BaAuGa2Al (space group I-4m2); HSE; volume of the conventional unit cell (Z = 2) 226.1 Å³; volume per atom 22.61 Å³
SrTaO₂Se (space group P4/mmm); PET-OMat-S (machine-learned potential); volume of the conventional unit cell (5 atoms) 88.06 Å³; volume per atom 17.61 Å³